{"formula": "TiTeSe", "sg": "P21/m, monoclinic", "xc": "r2SCAN+rVV10", "energy above hull [meV/atom]": 12, "cohesive energy [eV/atom]": 4.44, "states at Fermi level [per eV per atom]": 0.28, "unenhanced Sommerfeld coefficient [mJ/(mol K²)]": 1.95, "density [g/cm³]": 5.60, "formation energy with spin-orbit coupling [eV/atom]": -1.062, "experiment": "TiTeSe (CdI2 type, P-3m1): density 5.79 g/cm³ (X-ray diffraction)"}
{"formula": "La8Rh2C", "sg": "C2/m", "xc": "DFT (r2SCAN)", "energy above hull [meV/atom]": 57, "cohesive energy [eV/atom]": 4.89, "states at Fermi level [per eV per atom]": 0.90, "unenhanced Sommerfeld coefficient [mJ/(mol K²)]": 23.3, "density [g/cm³]": 6.47}
{"formula": "ordered Mg0.5Zn0.5Pt", "sg": "P4/mmm, tetragonal", "xc": "DFT (r2SCAN)", "energy above hull [meV/atom]": 5, "cohesive energy [eV/atom]": 4.41, "states at Fermi level [per eV per atom]": 0.22, "unenhanced Sommerfeld coefficient [mJ/(mol K²)]": 1.02, "density [g/cm³]": 13.46, "formation energy with spin-orbit coupling [eV/atom]": -0.739}
{"formula": "Au6PtMg2", "sg": "C2/m, monoclinic", "xc": "DFT (r2SCAN)", "energy above hull [meV/atom]": 35, "cohesive energy [eV/atom]": 3.67, "states at Fermi level [per eV per atom]": 0.28, "unenhanced Sommerfeld coefficient [mJ/(mol K²)]": 5.85, "density [g/cm³]": 15.45, "formation energy with spin-orbit coupling [eV/atom]": -0.379}
{"formula": "GaLaBa", "sg": "P4/nmm, tetragonal", "xc": "r2SCAN+rVV10", "energy above hull [meV/atom]": 63, "cohesive energy [eV/atom]": 3.56, "states at Fermi level [per eV per atom]": 0.82, "unenhanced Sommerfeld coefficient [mJ/(mol K²)]": 5.82, "density [g/cm³]": 5.31}
{"formula": "Ir2Ba2As2N", "sg": "P-1, triclinic", "xc": "DFT (r2SCAN)", "energy above hull [meV/atom]": 74, "cohesive energy [eV/atom]": 4.86, "states at Fermi level [per eV per atom]": 0.43, "unenhanced Sommerfeld coefficient [mJ/(mol K²)]": 7.07, "density [g/cm³]": 8.66, "formation energy with spin-orbit coupling [eV/atom]": -0.737}
{"formula": "Zr4Cu3Zn", "sg": "P4/mmm", "xc": "DFT (r2SCAN)", "energy above hull [meV/atom]": 53, "cohesive energy [eV/atom]": 4.64, "states at Fermi level [per eV per atom]": 0.55, "unenhanced Sommerfeld coefficient [mJ/(mol K²)]": 10.40, "density [g/cm³]": 7.29}
{"formula": "GaCuTi2", "sg": "P4/mmm, tetragonal", "xc": "DFT (r2SCAN)", "energy above hull [meV/atom]": 62, "cohesive energy [eV/atom]": 4.34, "states at Fermi level [per eV per atom]": 0.62, "unenhanced Sommerfeld coefficient [mJ/(mol K²)]": 5.84, "density [g/cm³]": 6.38}